Computed values

compound & space group & case & functional & result \\
\hline
monoclinic zirconia & P2$_1$/c & Ti-for-Zr substitution paired with an Y-for-Zr substitution (TiZr–YZr) & r2SCAN & association energy (Ti$_{Zr}^{0}$ + Y$_{Zr}^{-1}$ → (Ti$_{Zr}$–Y$_{Zr}$)$^{-1}$, positive if bound) 0.16 eV; association energy (Ti$_{Zr}^{-1}$ + Y$_{Zr}^{-1}$ → (Ti$_{Zr}$–Y$_{Zr}$)$^{-2}$, positive if bound) -0.11 eV \\
α-gallium nitride & - & Sn-for-Ga substitution paired with a Ga vacancy defect (SnGa–VGa) & HSE06 & association energy (p-type limit, E$_F$ = E$_v$, positive if bound) -0.39 eV; association energy (E$_F$ = E$_v$ + E$_g$/2, positive if bound) 0.94 eV; association energy (n-type limit, E$_F$ = E$_c$, positive if bound) 1.47 eV; association energy (neutral pair from neutral constituents, positive if bound) 2.65 eV \\